With PBEsol+DMFT at 600 K, paramagnetic, we obtain for ZnNi2O4 [I41/amd] (double counting: following, bands: pbesol, kelvin: 600) a DMFT band gap in the paramagnetic phase of 0.0 eV, a largest persistent on-site moment along one axis in the paramagnetic DMFT solution of 0.99 μB and a largest instantaneous local magnetic moment along one axis from DMFT of 1.38 μB.